Calculated properties

[r2SCAN] CoGeRuZr [F-43m, cubic]: average DOS within approximately ±0.4 eV of the Fermi level = 0.352 states/eV per atom, spin polarization near the Fermi level = 90.94 %, maximum local spin moment = 1.163 μ_B
[r2SCAN] NaLiCO3 [P-6] (remark: has imaginary modes; without LO-TO splitting): ω_max(Γ) = 1587 1/cm